r2SCAN predicts that Ba3Pd8 (P-4m2) has a magnetic moment of 0.00 μB/formula unit.
r²SCAN+rVV10 predicts that GdCoAl5 (P4/mmm) has a total magnetic moment of 0.00 μB per formula unit.
r2SCAN predicts that InCu3BaS4 (Ama2) has a total spin moment of 0.00 μB per formula unit.
PBEsol+SOC gives CoO (Cmc21) a magnetic moment per formula unit of 0.00 μB.
r2SCAN gives LuNiSi2 (Cmcm) a net magnetic moment of 0.00 μB per formula unit.
PBE+D3(BJ) gives VScCl6 (P-31m) (remark: another spin order may be lower) a net magnetic moment of 2.0 μB/formula unit.
PBE predicts that FeCl2 (R-3) has a magnetic moment of 1.33 μB/formula unit.
r²SCAN+U gives VAlBO4 (P4122) a magnetic moment of 0.00 μB per formula unit.
HSE06 gives Ni2Pt5Fe2Si (P4/mmm) (remark: another spin order may be lower) a total magnetic moment per formula unit of 10.43 μB.
r2SCAN gives VLa3Sb5 (P63/mcm) a magnetic moment of 1.90 μB/formula unit.
r²SCAN+rVV10 gives PtRb2 (P63/mmc) a magnetic moment of 0.00 μB/formula unit.
r²SCAN-L gives Sc2Fe6N (P4/mmm) (remark: another spin order may be lower) a magnetic moment of 10.72 μB per formula unit.
r2SCAN gives Hg3Ni (Fmmm) a net moment of 0.00 μB/formula unit.
r2SCAN predicts that Ti6Ta2Nb (Ibam) has a total spin moment per formula unit of 0.00 μB.
r²SCAN+rVV10 gives Pt7Pd2Te8 (R3m) a net moment of 0.00 μB/formula unit.
r²SCAN+U predicts that HgNiMn2O6 (C2/m) (remark: the magnetic order is undecided) has a net magnetic moment per f.u. of 4.0 μB.
r2SCAN gives R-phase FeBiO3 (remark: not the ground state) a total magnetic moment per formula unit of 5.0 μB.
mBEEF gives Cu2MnZrS4 (Fmm2) a magnetic moment of 0.00 μB per formula unit.
PBEsol gives cubic perovskite MnKF3 (Pm-3m) (remark: other calculations of this phase find no net moment) a magnetic moment of 5.0 μB per formula unit.
PBE gives P2O3 (I213) a net magnetic moment of 0.00 μB/formula unit.
PBEsol predicts that MnFe2 (Immm) (remark: not the ground state; doubtful) has a magnetic moment of 1.73 μB/formula unit.
r2SCAN gives SnMg2Gd (I4/mmm) (remark: the magnetic order is undecided) a net moment of 8.11 μB/formula unit.
r²SCAN+rVV10 predicts that Ta3SnS6 (P63/mcm) has a net magnetic moment per f.u. of 0.00 μB.
mBEEF predicts that Mn2Pd3Fe3 (Pmmm) (remark: not the ground state) has a total spin moment of 18.31 μB/formula unit.